Within r2SCAN + SOC, C₃H₁₁AlOSi [C2/c] is found to have a r2SCAN Eg w/ SOC of 5.83 eV.